DFT results

1. rhombohedral SnCoF6 [R-3]: PBEsol cell volume (hexagonal axes) 321.8 Å³, number of formula units Z 3, volume per atom 13.41 Å³
2. orthorhombic ZnCdGeO4 [Imma]: PBEsol cell volume (28 atoms) 325.2 Å³